DFT results

r2SCAN predicts that the thulium molybdenum sulfide TmMo6S8 (R-3, #148) has a real part of the dielectric function at 633 nm of 23 and a dielectric loss factor ε″ at 633 nm wavelength of 13. r2SCAN gives the yttrium nickel selenide Y5Ni2Se2 (Cmce, #64) a real part of the dielectric function at 633 nm of 1.7 and a dielectric loss factor ε″ at 633 nm wavelength of 13.